VP(10-10) (P63/mmc) on a Cu2O(110) (Pn-3m) substrate | r2SCAN+rVV10 | shortest distance across 1.66 Å | interface dipole 0.61 eV